Computed values

* Rh3Al4 (space group R-3m): r2SCAN+D4 heat of formation -1.0 eV atom⁻¹
* Gd3Nb4O3 (space group I4/mmm): r2SCAN density ρ 8.69 g/cm^3, formation energy with respect to competing phases 347 meV per atom, cohesive energy Ec 6.15 eV atom⁻¹, DOS(EF) 0.69 per eV per atom
* HfZr2SiO8 (space group I-42m), at 15 GPa: PBEsol (remark: without LO-TO splitting) ω_max(Γ) 877 cm⁻¹
* BOS (space group P1), electrons as charge carriers: r2SCAN+SOC Seebeck coefficient at 600 K and a carrier concentration of 1e+18 cm⁻³ -734 μV/K, Seebeck coefficient at 600 K and a carrier concentration of 1e+19 cm⁻³ -536 μV/K, Seebeck coefficient at 600 K and a carrier concentration of 1e+20 cm⁻³ -337 μV/K, Seebeck coefficient at 600 K and a carrier concentration of 1e+21 cm⁻³ -134 μV/K
* La3Mg2Ag (space group Cmmm): r2SCAN real part of the relative permittivity at 633 nm -7.1, imaginary relative permittivity (2nk) at 633 nm 15
* Fe2NiPt9 (space group P4/mmm): r2SCAN n(Fe 3d) per atom summed over filled states 6.4, band center ε_3d − EF of occupied Fe states -4.12 eV, n(Ni 3d) per atom summed over filled states 8.7, band center ε_3d − EF of occupied Ni states -1.72 eV, n(Pt 5d) per atom summed over filled states 9.0, band center ε_5d − EF of occupied Pt states -3.68 eV
* aluminum tetraoxycarbide (space group Cmc21), Al-site vanadium, site 4a at 0 0.4 0.08: r2SCAN with HSE06 band edges transition level ε(+2/+1) measured from the VBM 0.94 eV, transition level ε(+2/+1) measured down from the CBM 4.25 eV, transition level ε(+1/0) measured from the VBM 2.56 eV, transition level ε(+1/0) measured down from the CBM 2.63 eV, transition level ε(0/−1) measured from the VBM 5.07 eV
* platinum(II) nitrate (space group P21/c): HSE06 calculated smallest valence-to-conduction band separation at the same k-point 3.59 eV, calculated band-gap energy (incl. SOC) 3.42 eV, calculated minimum vertical band gap in the presence of SOC 3.42 eV
* SrRhGa6 (space group P4/mmm): r2SCAN Fermi-level density of states 0.33 per eV per atom
* MnPtGa (space group P-62m): r2SCAN perceptual lightness L* 76, redness (a*) -3, b* 1, C* value in CIELAB color space 4
* PbFeO(BO3) (space group Pnma): revPBE+D3 (remark: D3 may have made this false) isotropic modulus of rigidity 35.9 GPa, tensile modulus (isotropic) 91.8 GPa, isotropic Poisson ratio ν 0.278, elastic stiffness constant C11 66.8 GPa, elastic stiffness constant C12 33.4 GPa, elastic stiffness constant C13 66.3 GPa
* Ag5In2F12 (space group C2/m): r2SCAN effective mass of electrons along the crystallographic b axis 1.4 m_0
* SrVNO2 (space group Ima2): PET-OMAD-S (machine-learned potential) (remark: without LO-TO splitting) ω_max(Γ) 941 cm⁻¹
* Ti8Al3 (space group C2/m): r2SCAN n(Ti 3d) per atom summed over filled states 2.9, band center ε_3d − EF of occupied Ti states -1.25 eV, n(Al 3p) per atom summed over filled states 2.6, band center ε_3p − EF of occupied Al states -2.50 eV
* AgCd2AlS4 (space group I-42m), S vacancy, in the growth that favours it most: r2SCAN with HSE06 band edges E_form at the VBM (q = +2) 0.09 eV, E_form at the VBM (q = 0) 2.17 eV, E_form at the VBM (q = -1) 4.70 eV, E_form at the VBM (q = -2) 7.72 eV
* Ba7Rh(BO3)6 (space group R-3): r2SCAN per-axis rms displacement of Ba atoms from equilibrium at 298 K 0.100 Å, per-axis rms displacement of Rh atoms from equilibrium at 298 K 0.071 Å, per-axis rms displacement of B atoms from equilibrium at 298 K 0.089 Å, per-axis rms displacement of O atoms from equilibrium at 298 K 0.106 Å
* AgAu2Zn (space group P4/mmm): r2SCAN volume per atom 16 Å³ per atom
* LiPuBr3 (space group P21/m): r2SCAN+rVV10 conduction-band effective mass 16.00 m_0
* VGeO4 (space group I41md), (110) facet, 8.9 Å film: HSE06 highest spin magnetic moment among all atomic sites 1.032 μB
* LaHgGe (space group C2/m): r2SCAN bare Drude plasma energy 3.11 eV, minimum principal-axis bare plasma energy ħω_p,min 2.54 eV, lowest bulk plasmon energy 11.98 eV, percentage of solar radiation absorbed by an opaque slab 48 %, VLT (10 nm film) 31 %, hyperbolic spectral bandwidth Δ(ħω) 0.00 eV
* La3MnGaSe7 (space group P63), P substituting for Se (site 2 of 3), 1 in 28: SOGGA (remark: not the ground state; doubtful: it includes the strain energy of another functional's geometry) energy of substitution 2.0 eV
* Ag2SnSeS2 (space group Cmc21), (100) facet: r2SCAN+rVV10 surface ionization energy 5.6 eV
* SrAu2Si2 (space group I4/mmm), (001) facet, terminated by half a layer of Sr, with Si beneath: r2SCAN Sr surface-atom displacement along the outward normal, referenced to the slab center -0.25 Å
* TbPd2Ge2 (space group I4/mmm): r2SCAN per-axis rms displacement of Tb atoms from equilibrium at 0 K 0.037 Å, per-axis rms displacement of Pd atoms from equilibrium at 0 K 0.041 Å, per-axis rms displacement of Ge atoms from equilibrium at 0 K 0.041 Å